First-principles data

rock-salt VC (space group Fm-3m) by DFT-PBE => cell volume V (Z = 4) 72.12 Å³